Calculated properties

Formula & Symmetry & Case & Method & Remark & Result & measured \\
\hline
Y$_2$Mn$_5$Co$_{12}$ & R$\bar{3}$m, #166 & neutral cobalt vacancy, Co-rich regime & r²SCAN & - & formation energy 1.7 eV & - \\
Cs$_2$AgRuCl$_6$ & P$\bar{3}$m1, #164 & - & r²SCAN+rVV10 & - & formation energy -1.5 eV per atom & - \\
BaSr2MgSi2O8 & P-3m1 & N on O's site, site 6i at 0.18 0.82 0.68 & r²SCAN with HSE06 band edges & - & transition level above valence band (+1/0) 1.29 eV; transition level below conduction band (+1/0) 5.37 eV; transition level above valence band (0/-1) 2.50 eV; transition level below conduction band (0/-1) 4.16 eV & - \\
Ca$_2$Ir$_2$AlSn$_3$ & Cm, #8 & - & r²SCAN & - & colour CIELAB (L*) 73; colour CIELAB (a*) -1; colour CIELAB (b*) 3; colour CIELAB (C*) 4 & - \\
PtAgC & P$\bar{3}$m1, #164 & - & r²SCAN & - & density 12.69 g/cm³; energy above competing phases 368 meV/atom; cohesive energy 5.07 eV/atom; states at Fermi level 0.16 per eV per atom & - \\
trigonal lithium hexafluorozirconate & - & - & LAK & - & lattice constant a 4.938 Å; lattice constant c 4.650 Å & a = 4.98, c = 4.66 Å \\
C$_{14}$H$_{10}$Br$_2$Cu$_2$N$_4$ & C2/c, #15 & - & r²SCAN+rVV10 & - & electron effective mass 16.00 electron masses & - \\
La5O4(TeO3)2Br3 & C2/m & - & r²SCAN & - & mean Bader basin volume (La) 19.2 Å³; mean Bader basin volume (Te) 19.5 Å³; mean Bader basin volume (Br) 37.8 Å³; mean Bader basin volume (O) 14.7 Å³ & - \\
CaYGa3O7 & Cmm2 & - & r²SCAN & - & largest electrons' part of the Pockels coefficient 0.18 pm/V & - \\
CuCoS$_2$ & R$\bar{3}$m, #166 & - & PBEsol+U & - & hole mass (harmonic mean over directions) 0.613 m_e & - \\
K2Zr(OH)6 & R-3 & - & r²SCAN & - & field gradient Vzz (K) -1.18 ×10²¹ V/m²; field gradient's asymmetry (K) 0.00; quadrupole coupling size (K) 1.73 MHz; highest NQR line (K) 0.863 MHz; field gradient Vzz (Zr) -2.06 ×10²¹ V/m²; field gradient's asymmetry (Zr) 0.00 & - \\
gallium sesquisulfide & Cm, #8 & 300 K & r²SCAN+rVV10 & - & cubic forces at classical thermal displacements percent of harmonic 17; four phonon percent of heat carrying phonons scattering 14; tunnelling percent of conductivity 1 & - \\
Cs$_2$TeI$_4$ & I4/mmm, #139 & - & GGA-PBEsol & - & formation energy -1.1 eV per atom & - \\
SrPt$_2$In & R$\bar{3}$m, #166 & - & r²SCAN & - & interband ε2 (0.5 eV) 52; interband ε2 (0.75 eV) 36; interband ε2 (1 eV) 22; interband ε2 (1.25 eV) 11; interband ε2 (1.5 eV) 14; interband ε2 (2 eV) 8.2 & - \\
Hf$_2$Co$_6$B & P4/mmm, #123 & - & r²SCAN & - & states at Fermi level with spin-orbit coupling 0.33 per eV per atom; cohesive energy with spin-orbit coupling 5.35 eV/atom & - \\
ZnAlAsTe & R3m, #160 & - & PET-OMat-S (machine-learned potential) & - & volume 26 Å³ per atom & - \\
CuMgMnPtSe$_4$ & P4/nmm, #129 & - & r²SCAN+rVV10 & - & largest atomic moment 4.28 μB; magnetisation 0.00 T; size of the spin polarisation at Fermi level 0.00 %; lead of parallel spins over the best other order -4 meV per magnetic atom & - \\
PdNiGe & P4/nmm, #129 & - & LAK & - & calculated band gap 0.0 eV & - \\
Mg$_4$ZnSn$_3$ & P4/mmm, #123 & - & r²SCAN & - & colour CIELAB (L*) 91; colour CIELAB (a*) 0.00; colour CIELAB (b*) -3; colour CIELAB (C*) 3 & - \\
Mg$_2$CdO$_3$ & P$\bar{3}$m1, #164 & - & r²SCAN0 & without LO-TO splitting & highest zone-center phonon 629 cm⁻¹ & - \\
P3112 V6C5(0001) on P63/mmc Os(10-11) & - & - & r²SCAN+rVV10 & - & work of separation 6.30 J/m²; shortest distance across 1.96 Å; contact potential 0.0584 eV & - \\
BaZr$_4$(PO$_4$)$_6$ & R$\bar{3}$, #148 & fluorine on the oxygen site, site (0.07, 0.22, 0.7), multiplicity 18, Wyckoff letter f & r²SCAN with HSE06 band edges & - & emission width at 300 K (hole capture at charge -1) 0.94 eV & - \\
Pt$_5$InAs & P4/mmm, #123 & holes & r²SCAN with spin–orbit coupling & The undoped crystal's own electrons and holes change the coefficient by 10 μV/K or more up to 10²⁰ per cm³ at 300 K, up to 10²¹ at 600 K and up to 10²¹ at 900 K, and the second set's often at heavier doping and lower temperature too. Those values, of which some even have their sign reversed, hang on the overlap, and on giving electrons and holes the same relaxation time. r2SCAN can close a real gap. HSE06 gives these bands no gap & highest power factor over relaxation time (300 K) 0.36 ×10¹⁰ W/(m K² s); highest power factor over relaxation time (600 K) 0.70 ×10¹⁰ W/(m K² s); highest power factor over relaxation time (900 K) 0.41 ×10¹⁰ W/(m K² s) & - \\
TmAu$_3$Al$_7$ & R$\bar{3}$c, #167 & - & r²SCAN & - & plasma energy (a) 4.1 eV; plasma energy (c) 2.4 eV & - \\